Ir₂NdSi₂ (space group P4/nmm, No. 129) was studied in r2SCAN, where its ρλ product along the least favorable axis equals 34.0 ×10⁻¹⁶ Ω m².
Within r2SCAN, MoNi14Pt (space group Amm2) is found to have a ρλ product along the least favorable axis of 19.8 ×10⁻¹⁶ Ω m² and a spin polarisation of the current of 19 %.
Within r2SCAN, Sc₆C₃S₂ (space group C2/m, No. 12) is found to have a ρλ product along the least favorable axis of 41.9 ×10⁻¹⁶ Ω m² and a spin polarisation of the current of 11 %.
Within r2SCAN, Nb₈LiO₁₀ (space group I4₁/amd, No. 141) is found to have a ρλ product along the least favorable axis of 60.8 ×10⁻¹⁶ Ω m².
InYLa₂ (space group P4/mmm, No. 123) was studied in r2SCAN, where its ρλ product along the least favorable axis equals 18.6 ×10⁻¹⁶ Ω m².
Within r2SCAN, Ta₆CN₂ (space group P3̄1m, No. 162) is found to have a ρλ product along the least favorable axis of 20.6 ×10⁻¹⁶ Ω m².
ZnPt₄Mg₂Si₃ (space group P4̄m2, No. 115) was studied in r2SCAN, where its ρλ product along the least favorable axis equals 20.4 ×10⁻¹⁶ Ω m².
Al₄Ta₁₁ (space group P2/m, No. 10) was studied in r2SCAN, where its ρλ product along the least favorable axis equals 30.7 ×10⁻¹⁶ Ω m².
Within r2SCAN, WNb₂Sc₃C₆ (space group C2/m, No. 12) is found to have a ρλ product along the least favorable axis of 18.2 ×10⁻¹⁶ Ω m².
Within r2SCAN, Ga₄IrMg (space group C2/m, No. 12) is found to have a ρλ product along the least favorable axis of 43.5 ×10⁻¹⁶ Ω m².
Within r2SCAN, CuCoSr₂N (space group P4/mmm, No. 123) is found to have a ρλ product along the least favorable axis of 25.6 ×10⁻¹⁶ Ω m².
Within r2SCAN, Zn₄Au₂Cu₅ (space group C2/m, No. 12) is found to have a ρλ product along the least favorable axis of 10.1 ×10⁻¹⁶ Ω m².
Tl₅Ho₃ (space group Cmcm, No. 63) was studied in r2SCAN, where its ρλ product along the least favorable axis equals 24.6 ×10⁻¹⁶ Ω m².
Pd₄La₂Ge₃As (space group P4mm, No. 99) was studied in r2SCAN, where its ρλ product along the least favorable axis equals 17.2 ×10⁻¹⁶ Ω m².
Ir₆CoMn (space group P4/mmm, No. 123) was studied in r2SCAN, where its ρλ product along the least favorable axis equals 9.50 ×10⁻¹⁶ Ω m² and its spin polarisation of the current equals -13 %.
Ir₃Ti₂Zr (space group P4/mmm, No. 123) was studied in r2SCAN, where its ρλ product along the least favorable axis equals 39.8 ×10⁻¹⁶ Ω m².